InPbSb (P3m1) / DFT-r2SCAN / unit-cell volume (Z = 1): 93.28 Å³
Ca₂InPt (P4/mmm) / DFT-HSE06 (remark: doubtful: it relaxed to a cell whose proportions differ from the given one's by over 8%) / unit-cell volume (Z = 1): 100.9 Å³
AsRhSr (P2₁3) / r2SCAN+SOC / unit-cell volume (12 atoms): 278.2 Å³ / volume per atom: 23.18 Å³
Br₄NbOTl (C2) / rVV10 / unit-cell volume (Z = 2): 385.0 Å³ / volume per atom: 27.50 Å³
CrCu₂S₄Sn (P4̄2m) / MACE-MPA-0 (machine-learned potential) / unit-cell volume (Z = 1): 165.5 Å³
NiSiY (P4/nmm) / DFT-PBEsol / unit-cell volume: 103.5 Å³ / number of formula units Z: 2
LiAgIn2S4 (I-4) / AM05 / unit-cell volume (Z = 2): 380.3 Å³
Ca₃Fe₁₂HgO₄₈Ti₁₆ (R3) / r2SCAN+U / unit-cell volume (hexagonal axes): 2513 Å³ / number of formula units Z: 3
ZrTaSi4 (F222) / PET-OMat-S (machine-learned potential) / unit-cell volume: 374.7 Å³ / number of atoms in the cell: 24 / volume per atom: 15.61 Å³
Au4Se5S (Pmmn) / DFT-r2SCAN / unit-cell volume: 457.0 Å³ / number of atoms in the cell: 20
ZnO (F-43m) / DFT-PBEsol / unit-cell volume: 94.11 Å³ / number of atoms in the cell: 8
fluorite-type LuH2 (Fm-3m) / rev-vdW-DF2 / unit-cell volume: 124.6 Å³ / number of formula units Z: 4
NbMoCN (P3m1) / MACE-MPA-0 (machine-learned potential) / unit-cell volume (4 atoms): 43.09 Å³ / volume per atom: 10.77 Å³
Au₆InSc₈Sn (C2/m) / PET-OMAD-S (machine-learned potential) / unit-cell volume: 625.9 Å³ / number of atoms in the cell: 32 / volume per atom: 19.56 Å³
Cl₆MnNb (R3) / r2SCAN+U+rVV10 / unit-cell volume (hexagonal axes): 596.4 Å³ / number of atoms in the cell: 24 / volume per atom: 24.85 Å³
CaZr35 (P-6m2) / DFT-r2SCAN / unit-cell volume: 853.6 Å³ / number of formula units Z: 1
Se₂Sr (Pnma) / DFT-PBEsol / unit-cell volume (Z = 4): 340.5 Å³
ordered HgS₀.₆Se₀.₄ (I4̄m2) / PET-OMAD-S (machine-learned potential) / unit-cell volume (20 atoms): 533.6 Å³ / volume per atom: 26.68 Å³
Bi₂Ga₃In₂P₃ (R3m) / rMS-RPBEl / unit-cell volume (hexagonal axes): 823.1 Å³ / number of atoms in the cell: 30 / volume per atom: 27.44 Å³
AlCo₂Sn (Cmcm) / PET-OMat-S (machine-learned potential) / unit-cell volume (Z = 4): 218.6 Å³
AsCsNa₂ (Fm3̄m) / DFT-r2SCAN / unit-cell volume: 458.2 Å³ / number of atoms in the cell: 16
PbTi2SnO6 (Amm2) / DFT-r2SCAN / unit-cell volume (20 atoms): 268.8 Å³
Al₂EuGaMn (Pnma) / PBE+U / unit-cell volume (Z = 4): 395.8 Å³
AgBiSr₂ (Pm3̄m) / PET-OMat-S (machine-learned potential) / unit-cell volume (16 atoms): 531.0 Å³